First-principles data

crystal & symmetry & theory & result & experimental value \\
\hline
Cr$_2$LiH$_6$ & No. 136 & r2SCAN & density 2.63 g/cm^3; atomization energy per atom 2.60 eV atom⁻¹ & - \\
ThHgPb & P4/nmm & PBEsol & density 12.65 g/cm^3; DOS at E$_F$ 0.59 per eV per atom & - \\
InCa$_3$ & No. 225 & r2SCAN & density 3.01 g/cm^3; energy relative to competing phases 112 meV/atom; atomization energy per atom 2.44 eV atom⁻¹; DOS at E$_F$ 0.78 per eV per atom & - \\
PbCo(TeO3)2 & P21 & r2SCAN+U & density 6.47 g/cm^3 & - \\
Na3YBr6 & C2/m & PBE & density 3.23 g/cm^3; energy relative to competing phases 14 meV/atom; atomization energy per atom 3.28 eV atom⁻¹ & - \\
K4Au5Sn & Cm & r2SCAN & density 7.31 g/cm^3; atomization energy per atom 2.73 eV atom⁻¹; DOS at E$_F$ 0.29 per eV per atom & - \\
NbLiO$_2$ & No. 187 & r2SCAN & density 5.59 g/cm^3; atomization energy per atom 5.98 eV atom⁻¹ & - \\
La2MgO4 & Cmce & r2SCAN & density 6.32 g/cm^3; energy relative to competing phases 35 meV/atom; atomization energy per atom 6.44 eV atom⁻¹ & - \\
Al$_2$Fe$_3$Ag$_5$S$_{10}$ & No. 6 & r2SCAN+rVV10 & density 4.34 g/cm^3; energy relative to competing phases 27 meV/atom; atomization energy per atom 4.03 eV atom⁻¹ & - \\
Mn4NBr5 & P-3m1 & r2SCAN+U+rVV10 & density 4.51 g/cm^3; energy relative to competing phases 56 meV/atom & - \\
LiGeBr$_3$ & No. 62 & r2SCAN+rVV10 & density 4.19 g/cm^3; atomization energy per atom 3.05 eV atom⁻¹ & - \\
NbSeS & No. 187 & optB86b-vdW & density 5.61 g/cm^3; DOS at E$_F$ 0.938 per eV per atom & - \\
PdB & No. 225 & r2SCAN & density 8.69 g/cm^3; atomization energy per atom 4.72 eV atom⁻¹; DOS at E$_F$ 0.37 per eV per atom & - \\
Mo$_2$Ta$_2$O$_{11}$ & No. 166 & r2SCAN+rVV10 & density 5.30 g/cm^3; energy relative to competing phases 14 meV/atom; atomization energy per atom 6.56 eV atom⁻¹ & - \\
GdBN2 & R-3m & PBE & density 5.46 g/cm^3; energy relative to competing phases 101 meV/atom; atomization energy per atom 6.43 eV atom⁻¹ & GdBN2 (rhombohedral, R-3c): density = 7.06 g/cm³ (X-ray density, X-ray diffraction) \\
BeNi$_2$Li & No. 225 & r2SCAN & density 5.93 g/cm^3; energy relative to competing phases 94 meV/atom; atomization energy per atom 3.81 eV atom⁻¹; DOS at E$_F$ 0.37 per eV per atom & - \\
ScMn6Fe2Ge4 & Cmmm & r2SCAN & density 6.54 g/cm^3; atomization energy per atom 3.80 eV atom⁻¹ & - \\
Cu2PdF6 & P21/c & r2SCAN & density 5.25 g/cm^3; energy relative to competing phases 22 meV/atom; atomization energy per atom 3.58 eV atom⁻¹ & - \\
VCuLiO$_4$ & No. 74 & r2SCAN & density 4.34 g/cm^3; energy relative to competing phases 5 meV/atom; atomization energy per atom 5.10 eV atom⁻¹ & - \\
OsSbS & No. 14 & r2SCAN & density 10.21 g/cm^3; energy relative to competing phases -56 meV/atom; atomization energy per atom 4.87 eV atom⁻¹ & density = 10.35 g/cm³ (arsenopyrite type, 298 K, X-ray density) \\
USbSe & No. 129 & r2SCAN+rVV10 & density 9.38 g/cm^3; energy relative to competing phases -106 meV/atom; atomization energy per atom 5.02 eV atom⁻¹; DOS at E$_F$ 0.58 per eV per atom & - \\
MnBaS$_3$ & No. 194 & r2SCAN & density 4.29 g/cm^3; energy relative to competing phases 5 meV/atom; atomization energy per atom 4.31 eV atom⁻¹ & - \\
PdHgS$_2$ & No. 14 & r2SCAN+rVV10 & density 7.58 g/cm^3; energy relative to competing phases 8 meV/atom; atomization energy per atom 3.18 eV atom⁻¹ & - \\
stannite HgCu$_2$GeS$_4$ & - & r2SCAN+rVV10 & density 5.59 g/cm^3; energy relative to competing phases -1 meV/atom; atomization energy per atom 3.55 eV atom⁻¹ & density = 5.5339 g/cm³ (tetragonal, low-temperature modification, X-ray density) \\
InZn$_2$Os$_2$ & No. 139 & r2SCAN & density 13.98 g/cm^3; atomization energy per atom 3.94 eV atom⁻¹; DOS at E$_F$ 0.59 per eV per atom & - \\
Ag$_2$BaTe$_2$ & No. 12 & r2SCAN & density 6.44 g/cm^3; energy relative to competing phases 24 meV/atom; atomization energy per atom 3.37 eV atom⁻¹ & - \\
UO2(OH)2 & Cmce & r2SCAN+rVV10 & density 6.87 g/cm^3; energy relative to competing phases -8 meV/atom; atomization energy per atom 5.47 eV atom⁻¹ & density = 6.73 g/cm³ (α) \\
WAlCAs & No. 156 & r2SCAN & density 7.723 g/cm^3; average nearest-neighbour interatomic distance 2.126 Å; cell length a 3.612 Å; c-axis length 5.668 Å; As-site bond length averaged over the 4 nearest neighbours 2.426 Å & - \\
Cu$_2$Co$_3$La & No. 191 & r2SCAN & density 8.21 g/cm^3; atomization energy per atom 4.36 eV atom⁻¹; DOS at E$_F$ 0.347 per eV per atom & - \\
GaZn$_4$LiO$_6$ & No. 21 & r2SCAN & density 5.26 g/cm^3; energy relative to competing phases 13 meV/atom; atomization energy per atom 4.10 eV atom⁻¹ & - \\
Fe$_2$BaO$_4$ & No. 190 & r2SCAN+U & density 4.56 g/cm^3; energy relative to competing phases 7 meV/atom & Fe2BaO4 (hexagonal, P63/mmc): density = 4.78 g/cm³ (298 K, X-ray) \\
Co$_6$NbTi & No. 187 & PBEsol & density 9.085 g/cm^3; average nearest-neighbour interatomic distance 2.441 Å; cell length a 5.063 Å; c-axis length 4.071 Å; Nb-site bond length averaged over the 12 nearest neighbours 2.542 Å & - \\